Computed values

PBEsol run on triclinic Li₃BiBrCl₅ [P1] finished: density = 3.57 g/cm³
r2SCAN+rVV10 run on CdTe2 [Pa-3] finished: density = 6.61 g/cm³, energy above competing phases = 39 meV/atom, cohesive energy = 2.42 eV/atom